Simulation summary

RuRh3 (Pmmm) by vdW-DF2 → volume of the unit cell 61.40 Å³, number of formula units Z 1, volume per atom 15.35 Å³
Ra2NbMoO6 (Fm-3m) by DFT-HSE06 → cell volume 564.0 Å³, number of formula units Z 4, volume per atom 14.10 Å³